Calculated properties

Calculations on MgZn2As2 (P-3m1) (for T = 300 K) with r²SCAN yield a frequency below which phonons contribute 50% of κ_L of 51 cm-1 and a frequency below which phonons contribute 90% of κ_L of 101 cm-1. With r2SCAN+U, we obtain for MnHfO3 (R-3) (at 600 K) a frequency below which phonons contribute 50% of κ_L of 52 cm-1 and a frequency below which phonons contribute 90% of κ_L of 179 cm-1. Calculations on CuSnF6 (P-1) (for T = 300 K) with r²SCAN yield a frequency below which phonons contribute 50% of κ_L of 58 cm-1 and a frequency below which phonons contribute 90% of κ_L of 192 cm-1. Calculations on Ca3V2O3S4 (P63) (for T = 300 K) with r²SCAN yield a frequency below which phonons contribute 50% of κ_L of 44 cm-1 and a frequency below which phonons contribute 90% of κ_L of 170 cm-1. With r²SCAN, we obtain for HfP2S6 (P42/m) (for T = 300 K) a frequency below which phonons contribute 50% of κ_L of 24 cm-1 and a frequency below which phonons contribute 90% of κ_L of 83 cm-1. Calculations on CaMg2F6 (C2/m) (for T = 300 K) with r²SCAN yield a frequency below which phonons contribute 50% of κ_L of 68 cm-1 and a frequency below which phonons contribute 90% of κ_L of 282 cm-1. Calculations on akimotoite (magnesium metasilicate) (R-3) (for T = 300 K) with r²SCAN yield a frequency below which phonons contribute 50% of κ_L of 144 cm-1 and a frequency below which phonons contribute 90% of κ_L of 363 cm-1. With r²SCAN, we obtain for Be2SiO4 (R-3) (at 300 K) a frequency below which phonons contribute 50% of κ_L of 123 cm-1 and a frequency below which phonons contribute 90% of κ_L of 258 cm-1.